Computed values

## zirconium diiodide (ZrI2) [P-1]
r²SCAN+rVV10 results
total magnetic moment per formula unit: 0.00 μB

## K2TlH3S3 [R3]
r²SCAN results
total magnetic moment per formula unit: 0.00 μB

## Sr2In [P-62m]
r²SCAN results
total magnetic moment per formula unit: 0.6 μB

## Ti3O [P63/mcm]
PBEsol results
total magnetic moment per formula unit: 0.00 μB

## HgSnF6 [R-3]
rev-vdW-DF2 results
total magnetic moment per formula unit: 0.00 μB

## Li3In3Bi2 [R-3m]
r²SCAN results
total magnetic moment per formula unit: 0.00 μB

## GdScRuB6 [Pbam]
r²SCAN results
remark: the magnetic order is undecided
total magnetic moment per formula unit: 0.00 μB

## potassium cobalt fluoride (KCoF3) [P4/mmm]
LDA+U results
total magnetic moment per formula unit: 0.00 μB

## BiCuNi2O6 [Ibca]
r²SCAN+U+rVV10 results
total magnetic moment per formula unit: 2.0 μB

## EuI3O9 [P21/c]
PBEsol results
total magnetic moment per formula unit: 6.00 μB

## Mn3Sb2 [P42/nmc]
r²SCAN results
total magnetic moment per formula unit: 0.00 μB

## Be2PCl [Pna21]
HSE06 results
total magnetic moment per formula unit: 0.00 μB

## TlHo3Te2 [Immm]
r²SCAN+rVV10 results
remark: 4f moments left out
total magnetic moment per formula unit: 0.00 μB

## Rh7Ni2 [P-31m]
r²SCAN+rVV10 results
remark: other calculations of this phase find no net moment
total magnetic moment per formula unit: 4.27 μB

## Cu3Mg2AsO6 [C2/m]
r²SCAN results
total magnetic moment per formula unit: 0.00 μB

## ScBe2 [Fd-3m]
r²SCAN results
total magnetic moment per formula unit: 0.00 μB

## V5Al2H2 [C2/m]
r²SCAN results
total magnetic moment per formula unit: 0.00 μB

## RbK2CeBr6 [P21/c]
r²SCAN+U results
total magnetic moment per formula unit: 1.0 μB

## MnIr2O5 [C2/m]
r²SCAN+U results
remark: the magnetic order is undecided
total magnetic moment per formula unit: 3.57 μB

## Fe5Pt3Ni4 [Pm]
r²SCAN results
remark: another spin order may be lower
total magnetic moment per formula unit: 19.07 μB

## Lu5Co4Ge10 [P4/mbm]
r²SCAN results
total magnetic moment per formula unit: 0.00 μB

## KMo3Se3 [P63/m]
PBE results
total magnetic moment per formula unit: 0.00 μB

## SnSi23O48 [C2/m]
r²SCAN0 results
total magnetic moment per formula unit: 0.00 μB

## sodium antimonide (Na3Sb) [Cmcm]
PBE results
total magnetic moment per formula unit: 0.00 μB